Computed values

olivine-type Ca2GeS4 by G0W0@r2SCAN, with spin-orbit coupling where it matters, at 300 K -> p-type DOS effective mass md* at the G₀W₀ level 1.99 m_e